Computed values

When RbNa(O₂)₂ in P1̄ is calculated with r2SCAN, the effective electron mass at 9° to the b* axis is 3.5 m₀, the conduction-band effective mass at 26° from the a axis is 4.0 m₀ and the conduction-band effective mass at 4° from [101] is 19 m₀.
When Sc₈InS₄ in I4/m is calculated with r2SCAN, the maximum phonon energy is 50 meV.